Computed values

crystal	symmetry	functional	result
F₆GaGeTl	C2	r2SCAN	shortest Ga–F distance 1.82 Å; shortest Ge–F distance 1.95 Å; shortest Tl–F distance 2.71 Å
Al₂CGa	P6₃/mmc	r2SCAN	shortest Al–C distance 2.04 Å; shortest Ga–Al distance 2.87 Å
CuNi₃Se₄	P-4m2	r2SCAN	shortest Ni–Se distance 2.29 Å; shortest Cu–Se distance 2.37 Å
ZrTaNb	I4mm	r2SCAN	shortest Ta–Nb distance 2.77 Å; shortest Zr–Nb distance 3.03 Å
Br₅Fr₃Mn	I4/mcm	r2SCAN+U+rVV10	shortest Mn–Br distance 2.50 Å; shortest Fr–Br distance 3.61 Å
C₈H₈Br₂O	P2₁	r2SCAN+rVV10	shortest H–O distance 0.98 Å; shortest C–H distance 1.08 Å; shortest C–O distance 1.36 Å; shortest C–C bond length 1.38 Å; shortest C–Br distance 1.89 Å
Sn₃SrZn	I4mm	r2SCAN	shortest Zn–Sn distance 2.65 Å; shortest Sr–Sn distance 3.67 Å
CePt3	Pm-3m	r2SCAN	shortest Ce–Pt distance 2.93 Å
Mn₂Pd₈Ta	C2/m	r2SCAN	shortest Mn–Pd distance 2.68 Å; shortest Ta–Pd distance 2.72 Å; shortest Pd–Pd bond length 2.74 Å
Br₆K₂LiRh	P-3m1	r2SCAN+rVV10	shortest Rh–Br distance 2.50 Å; shortest Li–Br distance 2.66 Å; shortest K–Br distance 3.45 Å
MnNiP₆	C2/m	r2SCAN	shortest Mn–P distance 2.23 Å; shortest P–P bond length 2.24 Å; shortest Ni–P distance 2.26 Å
Ho₃S₆Tb	P2₁/m	r2SCAN	shortest Ho–S distance 2.64 Å; shortest Tb–S distance 2.81 Å